Simulation summary

| Formula | Symmetry | Method | Remark | me* [m0] | lab value |
|---|---|---|---|---|---|
| Sb2Se3 | Fdd2 | r2SCAN+rVV10 | - | 0.15 | Sb2Se3 (Pnma): electron mass = 2.2 m_e |
| CoHoCsSe3 | Cmcm | r2SCAN+rVV10 | - | 2.80 | - |
| Ca2KRbAs2 | P4mm | DFT (PBEsol) | - | 0.23 | - |
| Cs6OTe2 | Fm-3m | r2SCAN+rVV10 | - | 0.41 | - |
| Pb3CaBa2S6 | C2/m | DFT (PBEsol) | - | 0.28 | - |
| AuFeO4 | I4_1md | r2SCAN+U | - | 0.65 | - |
| Pu3BaRb2O12 | R-3m | r2SCAN meta-GGA | - | 9.00 | - |
| ScCu2AlO4 | P-3m1 | DFT-LDA | - | 0.61 | - |
| InK4Br5 | I4/m | r2SCAN+D3(BJ) | - | 0.54 | - |
| CuYOSe | P4/nmm | HSE06 hybrid DFT | - | 0.26 | - |
| Ta2CaO6 | P-31m | r2SCAN meta-GGA | - | 1.46 | - |
| In2AuCuS4 | I-4 | HLE17 | - | 0.11 | - |
| V2Mg2O7 | C2/m | SCAN+rVV10 | doubtful | 2.36 | - |
| Sr2TiO4 | P21/c | r2SCAN meta-GGA | - | 1.80 | - |
| Cr2CeBa3O9 | C2 | r2SCAN+U | - | 24.00 | - |
| MnZnP2O7 | P2_1/c | r2SCAN+U | - | 0.49 | - |